First-principles data

* YNbO4 (yttrium orthoniobate) (I4_1/amd): r2SCAN unit-cell volume 349.7 Å³, number of formula units Z 4, volume per atom 14.57 Å³
* PbIn2O4 (Fd-3m): r2SCAN cell volume V (56 atoms) 853.4 Å³
* Sr2CaAl2N4 (C2/c): r2SCAN cell volume V 520.6 Å³, number of atoms in the cell 36, volume per atom 14.46 Å³
* KInSn2Ge3 (Cmc2_1): r2SCAN volume of the conventional unit cell 776.4 Å³, number of formula units Z 4
* 27H-carborundum: r2SCAN cell volume V (54 atoms) 560.5 Å³
* zinc blende magnesium selenide: r2SCAN unit-cell volume (Z = 4) 209.4 Å³
* TiNb4Mn5 (P4/mmm): r2SCAN volume of the conventional unit cell (Z = 1) 139.7 Å³, volume per atom 13.97 Å³
* Ti2AlN MAX phase: r2SCAN unit cell volume 104.5 Å³, number of formula units Z 2
* Zn3SeS2 (Imm2): r2SCAN conventional cell volume 247.0 Å³, number of atoms in the cell 12, volume per atom 20.58 Å³
* TiCu (C2/m): EAM (force field) (remark: doubtful: it relaxed to a cell whose proportions differ from the given one's by over 8%) volume of the unit cell 305.4 Å³, number of formula units Z 10
* K3W4O13 (I4/mmm): r²SCAN+U unit cell volume 510.8 Å³, number of formula units Z 2
* ZrNi3 (Fmmm): PBEsol cell volume V 203.0 Å³, number of formula units Z 4, volume per atom 12.69 Å³